First-principles data

Within evGW@r2SCAN, Mg3ZnS4 (P-43m) is found to have a median energy of optical transitions of 9.283 eV.

Bi2SnO5 (No. 36) was studied in PBEsol, where its median energy of optical transitions equals 6.077 eV.

Sr2In3GaS8 (P222) was studied in HSE06, where its median energy of optical transitions equals 7.138 eV and its mixing energy relative to SrIn2S4 and SrGa2S4 in the I422 structure equals 6.969 meV per atom.

GeHfO3 (No. 221) was studied in rev-vdW-DF2+U, where its median energy of optical transitions equals 4.435 eV.

BaHfSb2O8 (P-3m1) was studied in r2SCAN, where its median energy of optical transitions equals 8.729 eV.

KNbO3 (Pm-3m) was studied in PBEsol, where its median energy of optical transitions equals 5.069 eV.

Within PBEsol, NaCaP (No. 216) is found to have a median energy of optical transitions of 4.051 eV, a Voigt-Reuss-Hill Poisson ratio ν_VRH of 0.242, a v_L (polycrystal) of 5.942 km/s, a v_t (polycrystal) of 3.468 km/s and a Debye temperature (elastic) of 390.4 K.

Within mBEEF, high-pressure clinoenstatite (MgSiO3) (C2/c) (+2% biaxial strain in the (100) plane) is found to have a median energy of optical transitions of 13.71 eV.

Within GW (G0W0@r2SCAN), Rb5CuO2Te (No. 123) is found to have a median energy of optical transitions of 7.029 eV.

skippenite (Bi2Se2Te) (uniaxially strained by +2.4% along [0001]) was studied in LDA, where its median energy of optical transitions equals 2.209 eV and its m_h* (harmonic average over directions) equals 0.703 m0.

MgGa2Te4 (No. 40) was studied in HSE12, where its median energy of optical transitions equals 5.169 eV.

Within r2SCAN+D3(BJ), CaAsO3 (No. 148) is found to have a median energy of optical transitions of 6.874 eV.

SrCuSF (P4/nmm) (-3.6% uniaxial strain along [001], other dimensions held) was studied in PBEsol, where its median energy of optical transitions equals 6.018 eV, its energy relative to the unstrained structure equals 7.846 meV per atom and its uniaxial stress σ (positive in tension) equals -4.059 GPa.

Ba2CdSe2F2 (No. 115) was studied in Hartree-Fock, where its median energy of optical transitions equals 13.72 eV.